DFT results

We ran r2SCAN with spin–orbit coupling on p-type transport in Ba₂Sn₃O₈ (C2/m) and found that its Seebeck coefficient at 600 K (doping 1e+18 per cm³) is 731 μV/K, its Seebeck coefficient at 600 K (doping 1e+19 per cm³) is 533 μV/K, its Seebeck coefficient at 600 K (doping 1e+20 per cm³) is 335 μV/K and its Seebeck coefficient at 600 K (doping 1e+21 per cm³) is 145 μV/K.
When electrons in Li6WN4 (P42/nmc) is calculated with r2SCAN with spin–orbit coupling, the Seebeck coefficient at 600 K (doping 1e+18 per cm³) is -742 μV/K, the Seebeck coefficient at 600 K (doping 1e+19 per cm³) is -544 μV/K, the Seebeck coefficient at 600 K (doping 1e+20 per cm³) is -348 μV/K and the Seebeck coefficient at 600 K (doping 1e+21 per cm³) is -169 μV/K.
We ran HSE06 with spin–orbit coupling on p-type transport in BaSbF₅ (Pbcm) and found that its Seebeck coefficient at 600 K (doping 1e+18 per cm³) is 696 μV/K, its Seebeck coefficient at 600 K (doping 1e+19 per cm³) is 498 μV/K, its Seebeck coefficient at 600 K (doping 1e+20 per cm³) is 301 μV/K and its Seebeck coefficient at 600 K (doping 1e+21 per cm³) is 123 μV/K.
We ran HSE06 with spin–orbit coupling on conduction electrons in YBO₂Se (Cmc2₁) and found that its Seebeck coefficient at 600 K (doping 1e+18 per cm³) is -680 μV/K, its Seebeck coefficient at 600 K (doping 1e+19 per cm³) is -482 μV/K, its Seebeck coefficient at 600 K (doping 1e+20 per cm³) is -286 μV/K and its Seebeck coefficient at 600 K (doping 1e+21 per cm³) is -114 μV/K.
We ran HSE06 with spin–orbit coupling on p-type transport in Li₂BaMg(PO₄)₂ (P3̄) and found that its Seebeck coefficient at 600 K (doping 1e+18 per cm³) is 835 μV/K, its Seebeck coefficient at 600 K (doping 1e+19 per cm³) is 636 μV/K, its Seebeck coefficient at 600 K (doping 1e+20 per cm³) is 438 μV/K and its Seebeck coefficient at 600 K (doping 1e+21 per cm³) is 242 μV/K.
When holes in InAlSb2 (I-42d) is calculated with r2SCAN with spin–orbit coupling (remark: The undoped crystal's own electrons and holes change the coefficient by 10 μV/K or more up to 10¹⁸ per cm³ at 900 K, and the second set's often at heavier doping and lower temperature too. Those values hang on the gap, and on giving electrons and holes the same relaxation time. r2SCAN usually makes a gap too narrow. HSE06 gives these bands a gap of 1.15 eV), the Seebeck coefficient at 600 K (doping 1e+18 per cm³) is 518 μV/K, the Seebeck coefficient at 600 K (doping 1e+19 per cm³) is 322 μV/K, the Seebeck coefficient at 600 K (doping 1e+20 per cm³) is 149 μV/K and the Seebeck coefficient at 600 K (doping 1e+21 per cm³) is 54 μV/K.
When holes in BaAg2GeSeS3 (P1) is calculated with HSE06 with spin–orbit coupling, the Seebeck coefficient at 600 K (doping 1e+18 per cm³) is 480 μV/K, the Seebeck coefficient at 600 K (doping 1e+19 per cm³) is 285 μV/K and the Seebeck coefficient at 600 K (doping 1e+20 per cm³) is 116 μV/K.
We ran r2SCAN with spin–orbit coupling on holes in As2TeSe2 (R-3m) (remark: The undoped crystal's own electrons and holes change the coefficient by 10 μV/K or more up to 10¹⁹ per cm³ at 600 K and up to 10²⁰ at 900 K, and the second set's often at heavier doping and lower temperature too. Those values, of which some even have their sign reversed, hang on the gap, and on giving electrons and holes the same relaxation time. r2SCAN usually makes a gap too narrow. HSE06 gives these bands a gap of 0.52 eV) and found that its Seebeck coefficient at 600 K (doping 1e+18 per cm³) is -84 μV/K, its Seebeck coefficient at 600 K (doping 1e+19 per cm³) is 309 μV/K, its Seebeck coefficient at 600 K (doping 1e+20 per cm³) is 248 μV/K and its Seebeck coefficient at 600 K (doping 1e+21 per cm³) is 102 μV/K.
We ran r2SCAN with spin–orbit coupling on conduction electrons in YScO₃ (yttrium orthoscandate) (Ibca) and found that its Seebeck coefficient at 600 K (doping 1e+18 per cm³) is -581 μV/K, its Seebeck coefficient at 600 K (doping 1e+19 per cm³) is -384 μV/K, its Seebeck coefficient at 600 K (doping 1e+20 per cm³) is -201 μV/K and its Seebeck coefficient at 600 K (doping 1e+21 per cm³) is -80 μV/K.
We ran r2SCAN with spin–orbit coupling on p-type transport in C₂H₂BrN₃Zn (P2₁/c) (remark: The holes are so heavy that they may hop rather than move in bands, which the calculation assumes) and found that its Seebeck coefficient at 600 K (doping 1e+18 per cm³) is 799 μV/K, its Seebeck coefficient at 600 K (doping 1e+19 per cm³) is 600 μV/K, its Seebeck coefficient at 600 K (doping 1e+20 per cm³) is 402 μV/K and its Seebeck coefficient at 600 K (doping 1e+21 per cm³) is 201 μV/K.
When holes in FePSe (P21/c) is calculated with r2SCAN with spin–orbit coupling (remark: The undoped crystal's own electrons and holes change the coefficient by 10 μV/K or more up to 10¹⁸ per cm³ at 300 K, up to 10²⁰ at 600 K and up to 10²⁰ at 900 K, and the second set's often at heavier doping and lower temperature too. Those values, of which some even have their sign reversed, hang on the gap, and on giving electrons and holes the same relaxation time. r2SCAN usually makes a gap too narrow. HSE06 gives these bands a gap of 0.94 eV), the Seebeck coefficient at 600 K (doping 1e+18 per cm³) is 41 μV/K, the Seebeck coefficient at 600 K (doping 1e+19 per cm³) is 152 μV/K, the Seebeck coefficient at 600 K (doping 1e+20 per cm³) is 266 μV/K and the Seebeck coefficient at 600 K (doping 1e+21 per cm³) is 138 μV/K.
We ran r2SCAN with spin–orbit coupling on conduction electrons in SnTeSe₄ (C2/m) (remark: The undoped crystal's own electrons and holes change the coefficient by 10 μV/K or more up to 10¹⁸ per cm³ at 300 K, up to 10¹⁹ at 600 K and up to 10²⁰ at 900 K, and the second set's often at heavier doping and lower temperature too. Those values hang on the gap, and on giving electrons and holes the same relaxation time. r2SCAN usually makes a gap too narrow. HSE06 gives these bands a gap of 0.47 eV) and found that its Seebeck coefficient at 600 K (doping 1e+18 per cm³) is -63 μV/K, its Seebeck coefficient at 600 K (doping 1e+19 per cm³) is -197 μV/K, its Seebeck coefficient at 600 K (doping 1e+20 per cm³) is -179 μV/K and its Seebeck coefficient at 600 K (doping 1e+21 per cm³) is -62 μV/K.
We ran r2SCAN with spin–orbit coupling on p-type transport in AgAuAl₂O₄ (P6̄m2) (remark: The undoped crystal's own electrons and holes change the coefficient by 10 μV/K or more up to 10¹⁸ per cm³ at 600 K and up to 10¹⁹ at 900 K, and the second set's often at heavier doping and lower temperature too. Those values hang on the gap, and on giving electrons and holes the same relaxation time. r2SCAN usually makes a gap too narrow. HSE06 gives these bands a gap of 1.36 eV) and found that its Seebeck coefficient at 600 K (doping 1e+18 per cm³) is 580 μV/K, its Seebeck coefficient at 600 K (doping 1e+19 per cm³) is 515 μV/K, its Seebeck coefficient at 600 K (doping 1e+20 per cm³) is 320 μV/K and its Seebeck coefficient at 600 K (doping 1e+21 per cm³) is 140 μV/K.
When conduction electrons in HfZr₂Pd₄As₄ (Pm) is calculated with r2SCAN with spin–orbit coupling (remark: The undoped crystal's own electrons and holes change the coefficient by 10 μV/K or more up to 10²¹ per cm³ at 300 K, up to 10²¹ at 600 K and up to 10²¹ at 900 K, and the second set's often at heavier doping and lower temperature too. Those values, of which some even have their sign reversed, hang on the overlap, and on giving electrons and holes the same relaxation time. r2SCAN can close a real gap. HSE06 gives these bands no gap), the Seebeck coefficient at 600 K (doping 1e+18 per cm³) is 2 μV/K, the Seebeck coefficient at 600 K (doping 1e+19 per cm³) is 1 μV/K, the Seebeck coefficient at 600 K (doping 1e+20 per cm³) is -5 μV/K and the Seebeck coefficient at 600 K (doping 1e+21 per cm³) is -33 μV/K.
When p-type transport in Na₂CdSnS₄ (I4̄) is calculated with HSE06 with spin–orbit coupling, the Seebeck coefficient at 600 K (doping 1e+18 per cm³) is 618 μV/K, the Seebeck coefficient at 600 K (doping 1e+19 per cm³) is 422 μV/K, the Seebeck coefficient at 600 K (doping 1e+20 per cm³) is 239 μV/K and the Seebeck coefficient at 600 K (doping 1e+21 per cm³) is 112 μV/K.
When conduction electrons in matlockite-type strontium bromide fluoride (P4/nmm) is calculated with r2SCAN with spin–orbit coupling, the Seebeck coefficient at 600 K (doping 1e+18 per cm³) is -517 μV/K, the Seebeck coefficient at 600 K (doping 1e+19 per cm³) is -321 μV/K and the Seebeck coefficient at 600 K (doping 1e+20 per cm³) is -150 μV/K.
We ran HSE06 with spin–orbit coupling on conduction electrons in SrYCuSe₃ (Cmcm) and found that its Seebeck coefficient at 600 K (doping 1e+18 per cm³) is -522 μV/K, its Seebeck coefficient at 600 K (doping 1e+19 per cm³) is -325 μV/K and its Seebeck coefficient at 600 K (doping 1e+20 per cm³) is -145 μV/K.
When p-type transport in MgAlO(PO₄) (P2₁/c) is calculated with r2SCAN with spin–orbit coupling (remark: The holes are so heavy that they may hop rather than move in bands, which the calculation assumes), the Seebeck coefficient at 600 K (doping 1e+18 per cm³) is 801 μV/K, the Seebeck coefficient at 600 K (doping 1e+19 per cm³) is 602 μV/K, the Seebeck coefficient at 600 K (doping 1e+20 per cm³) is 404 μV/K and the Seebeck coefficient at 600 K (doping 1e+21 per cm³) is 207 μV/K.
We ran HSE06 with spin–orbit coupling on holes in MgSb2O6 (P42/mnm) and found that its Seebeck coefficient at 600 K (doping 1e+18 per cm³) is 639 μV/K, its Seebeck coefficient at 600 K (doping 1e+19 per cm³) is 442 μV/K, its Seebeck coefficient at 600 K (doping 1e+20 per cm³) is 249 μV/K and its Seebeck coefficient at 600 K (doping 1e+21 per cm³) is 92 μV/K.
We ran r2SCAN with spin–orbit coupling on p-type transport in YZnPO (R3̄m) and found that its Seebeck coefficient at 600 K (doping 1e+18 per cm³) is 603 μV/K, its Seebeck coefficient at 600 K (doping 1e+19 per cm³) is 405 μV/K, its Seebeck coefficient at 600 K (doping 1e+20 per cm³) is 210 μV/K and its Seebeck coefficient at 600 K (doping 1e+21 per cm³) is 46 μV/K.
We ran r2SCAN with spin–orbit coupling on conduction electrons in HfTi₂O₆ (C2/m) and found that its Seebeck coefficient at 600 K (doping 1e+18 per cm³) is -703 μV/K, its Seebeck coefficient at 600 K (doping 1e+19 per cm³) is -505 μV/K, its Seebeck coefficient at 600 K (doping 1e+20 per cm³) is -311 μV/K and its Seebeck coefficient at 600 K (doping 1e+21 per cm³) is -137 μV/K.
When conduction electrons in Hg₂GeSe₄ (I4̄) is calculated with r2SCAN with spin–orbit coupling (remark: The undoped crystal's own electrons and holes change the coefficient by 10 μV/K or more up to 10¹⁸ per cm³ at 900 K, and the second set's often at heavier doping and lower temperature too. Those values hang on the gap, and on giving electrons and holes the same relaxation time. r2SCAN usually makes a gap too narrow. HSE06 gives these bands a gap of 1.14 eV), the Seebeck coefficient at 600 K (doping 1e+18 per cm³) is -295 μV/K, the Seebeck coefficient at 600 K (doping 1e+19 per cm³) is -128 μV/K and the Seebeck coefficient at 600 K (doping 1e+20 per cm³) is -46 μV/K.
We ran HSE06 with spin–orbit coupling on holes in BaCO3 (Pmmn) and found that its Seebeck coefficient at 600 K (doping 1e+18 per cm³) is 755 μV/K, its Seebeck coefficient at 600 K (doping 1e+19 per cm³) is 557 μV/K, its Seebeck coefficient at 600 K (doping 1e+20 per cm³) is 360 μV/K and its Seebeck coefficient at 600 K (doping 1e+21 per cm³) is 176 μV/K.
We ran r2SCAN with spin–orbit coupling on p-type transport in Zn₄OF₆ (P4₂/nmc) and found that its Seebeck coefficient at 600 K (doping 1e+18 per cm³) is 837 μV/K, its Seebeck coefficient at 600 K (doping 1e+19 per cm³) is 639 μV/K, its Seebeck coefficient at 600 K (doping 1e+20 per cm³) is 441 μV/K and its Seebeck coefficient at 600 K (doping 1e+21 per cm³) is 244 μV/K.